First-principles data

Sc4SbTeSe2 (space group P2/m) by r²SCAN → absorption of a small sphere in water (400 to 700 nm) 18 μm²/μm³, absorption of a small sphere in water (700 to 1350 nm) 13 μm²/μm³
Ac3Bi2Te (space group Immm) by r2SCAN+rVV10 → absorption of a small sphere in water (400 to 700 nm) 9.1 μm²/μm³, absorption of a small sphere in water (700 to 1350 nm) 7.9 μm²/μm³